DFT results

HSE06+D3 run on orthorhombic C₂Cl₄N₃P in Cmcm, no. 63, external pressure of 1 GPa (remark: doubtful) finished: electron effective mass = 3.37 m₀
PBE0@PBE run on cubic Na₃CaYS₄ in P4̄3m, no. 215, cell parameters taken from Na₃CaYSe₄ finished: calculated E_gap = 4.35 eV
PBEsol+DMFT run on orthorhombic Mn₂B in Fddd, no. 70, (0 1 0) facet, film thickness 5.3 Å finished: largest lasting magnetic moment of any d shell in the paramagnetic regime = 3.483 μ_B, maximum equal-time d-shell moment = 3.659 μ_B
PET-OMAD-S (machine-learned potential) run on monoclinic BeCu₂GeSeS₃ in Cm, no. 8 finished: Voigt–Reuss–Hill shear modulus = 37.86 GPa, isotropic Young's modulus in the Voigt–Reuss–Hill (VRH) scheme = 98.41 GPa, maximum phonon frequency at Γ (simulation cell) = 542.4 1/cm, formation energy referenced to the I4̄2m phases of BeCu₂GeS₄ and BeCu₂GeSe₄ = 4.097 meV/atom, Voigt-Reuss-Hill Poisson ratio ν_VRH = 0.300, longitudinal wave velocity of the polycrystalline aggregate = 5.396 km s⁻¹
r²SCAN run on GdGa0.625Sc0.375O3 in Pnma, random alloy finished: energy of mixing = 6.9 meV/atom, solid-solution interaction parameter W = 0.146 eV per shared site, net spin magnetic moment per atom = 0.00 μB/atom, D_calc = 7.54 g/cc, excess volume relative to Vegard's law = 0.1 %
r2SCAN+rVV10 run on Ruddlesden-Popper Sr₃Mo₂O₇ in I4/mmm, no. 139 finished: maximum magnetic moment on an individual atom = 0.81 μ_B, μ_0M_s = 0.00 T, magnitude of the spin polarisation P at the Fermi energy = 0.00 %, magnetic energy difference ΔE = E_other − EFM (lowest-energy other order) = -128 meV per magnetic atom
r²SCAN run on tetragonal AgCu in P4/mmm, no. 123, -0.75% uniaxial strain parallel to [110] finished: mean density of states in a window of roughly ±0.2 eV centred on EF = 0.279 states/eV per atom, average band velocity magnitude at EF = 10.43 10⁵ m/s, strain energy = 0.189 meV/atom, tension-positive uniaxial stress = -0.617 GPa
r²SCAN run on rhombohedral Rb₂Eu(CO₃)₂ in R3̄m, no. 166 finished: C 2p PDOS per atom integrated over occupied states = 1.4, centroid of the occupied C 2p PDOS (E_VBM = 0) = -9.77 eV, O 2p PDOS per atom integrated over occupied states = 4.7, centroid of the occupied O 2p PDOS (E_VBM = 0) = -6.87 eV
GGA-PBEsol run on monoclinic BeP₂ in C2/c, no. 15, (0 0 1) facet, film thickness 11.2 Å finished: surface ionization potential = 4.44 eV
HSE12s run on γ′-GaSe in R3̄m, no. 166, 2D sheet, layer count 1 finished: calculated direct band gap = 2.997 eV [experiment: bulk GaSe (ε, P-6m2): smallest direct gap 2.03 eV (single crystal, 300 K, from excitonic lineshape fit to absorption edge, E perpendicular to c, optical absorption)]
LDA run on trigonal Zr₂Sn₂PtS₁₀ in P3̄m1, no. 164, external pressure of 0.5 GPa finished: calculated direct band gap = 1.105 eV
HSE run on orthorhombic MgAl₂O₄ in Cmcm, no. 63, Cr dopant on a Mg site (Cr_Mg) finished: trap level Et − Ev (+/2+) = 0.48 eV, trap depth Ec − Et (+/2+) = 6.64 eV, trap level Et − Ev (0/+) = 3.39 eV, trap depth Ec − Et (0/+) = 3.72 eV, trap level Et − Ev (-/0) = 6.51 eV, trap depth Ec − Et (-/0) = 0.60 eV
r²SCAN run on tetragonal YCo₂B₂ in I4/mmm, no. 139 finished: calculated E_gap = 0.00 eV
r²SCAN run on Rh6Zn5Ga in C2/m finished: D_calc = 10.54 g/cc, decomposition energy ΔEd (compound minus competing phases) = -1 meV/atom, cohesive energy (E_coh) = 4.09 eV per atom, electronic DOS g(EF) = 0.40 per eV per atom
r2SCAN+U run on orthorhombic CuSiO₃ in Cmc2₁, no. 36 finished: bulk modulus = 41 GPa
HISS+SOC run on monoclinic CsSnFBr₂ in P2₁/m, no. 11, (0 1 0) facet, film thickness 6.6 Å (remark: doubtful: the cells may differ in a second way, such as a distortion that only some of them made, so their differences needn't come from the stated change) finished: calculated E_gap = 4.51 eV
r²SCAN run on hexagonal Hf₄CuGaC₂ in P6̄m2, no. 187 finished: D_calc = 11.5 g/cc
r2SCAN+rVV10 run on (O2)SnF5 in C2 finished: bulk modulus = 28 GPa
r²SCAN run on orthorhombic Y₂Pd₅Pt in Pbam, no. 55 finished: average Bader charge of Y = 1.75 e, average Bader charge of Pd = -0.52 e, average Bader charge of Pt = -0.89 e
r²SCAN run on B_Si substitutional impurity at the ZrSi(001)∥Si(111) interface, 1.95×10¹⁴ cm⁻² (remark: a nearly equal site gives another shift; a lone dopant may differ; an idealized interface; this method failed its lab check) finished: electron Schottky barrier height = 0.67 eV, Schottky barrier height for holes = 0.11 eV
r²SCAN run on HfTcFeSb in F-43m finished: Hf 5d PDOS per atom integrated over occupied states = 3.2, centroid of the occupied Hf 5d PDOS (E_VBM = 0) = -3.02 eV, Tc 4d PDOS per atom integrated over occupied states = 6.5, centroid of the occupied Tc 4d PDOS (E_VBM = 0) = -2.37 eV, Fe 3d PDOS per atom integrated over occupied states = 7.1, centroid of the occupied Fe 3d PDOS (E_VBM = 0) = -1.70 eV
the RPA on the bulk modulus (on r2SCAN's orbitals) run on orthorhombic NbNiSi in Pnma, no. 62 finished: B0 (RPA) = 208 GPa
r2SCAN+rVV10 run on monoclinic GaPaI₆ in C2/m, no. 12 finished: DOS effective mass md* of the conduction band = 29 m₀, electron effective density of states (Nc) at 300 K = 4e+21 per cm³, spacing of the two lowest CBs = 0.06 eV, hole effective mass = 0.80 m₀, in-plane hole mass = 0.56 m₀, valence-band density-of-states effective mass = 1.6 m₀
r2SCAN+U, at the ground state's structure run on LaYI3Br3 in R3 finished: estimated energy of the trivalent cerium 5d state below the bottom of the conduction band = 0.76 eV